Simulation summary

crystal  symmetry  case  lab value  method  remark  result
PrPd5Al2  I4/mmm  (116) surface  -  DFT-r2SCAN  -  work function 3.95 eV
Ta2ReTc  Fm-3m  -  -  DFT-r2SCAN  -  minimum over directions of the r2SCAN phonon-limited resistivity ρ at 300 K 4.30 micro-ohm cm; ρ_max/ρ_min over crystal directions in r2SCAN 1; phonon-limited resistivity at 77 K from the Ziman formula (r2SCAN) 0.55 micro-ohm cm; phonon-limited temperature coefficient of resistivity α (r2SCAN, 300 K) 0.373 % per K; Drude relaxation time at 300 K (r2SCAN) 45.1 fs; plasma energy ħω_p (r2SCAN) 5.02 eV
Cd3ZnS2Se2  Pm  uniaxially strained by +0.75% along [010]  -  DFT-PBE  -  volume per atom 26.4 Å3/atom
HfS2  Pnma  -  HfS2 (hexagonal, P-3m1): density = 6.03 g/cm³ (theoretical density)  r2SCAN+rVV10  -  crystallographic density D_x 6.03 g/cm³; signed distance to the hull of all other phases (positive above) 36 meV per atom; cohesive energy per atom 6.05 eV per atom
cubic CsPbF3  Pm-3m  -0.5% uniaxial strain along [111]  -  MACE-MPA-0 (machine-learned potential)  -  energy relative to the unstrained structure 0.056 meV per atom; σ_uniaxial (tensile > 0) -0.154 GPa
ScAl2N3  I-4m2  -  -  DFT-PBEsol  -  calculated E_g^dir 2.363 eV
alpha-AgVO3  -  -  -  G0W0 with the Bethe-Salpeter equation (from r2SCAN)  estimated for the indirect exciton, with the direct one at 2.90 eV  calculated G0W0+BSE optical gap 2.68 eV
HfSe5  Cmcm  -  -  r2SCAN+rVV10  -  volume per atom 26.0 Å3/atom
cubic BAs  F-43m  +3% (001) biaxial strain, out-of-plane dimension fixed  unstrained BAs (F-43m): smallest direct gap = 4.12 eV (298 K, ellipsometry)  DFT-PBEsol  -  calculated E_g^dir 2.888 eV
Cs4BaEuTe4  I222  -  -  DFT-PBE  -  enthalpy of formation -1.25 eV per atom
Ga2Te2Se  Cc  -  -  r2SCAN+rVV10  -  volume per atom 29.4 Å3/atom
LiAsH6  R-3  -  -  DFT (LDA)  -  frequency of the lowest Γ-point optical mode (negative values denote imaginary frequencies) 227.3 cm⁻¹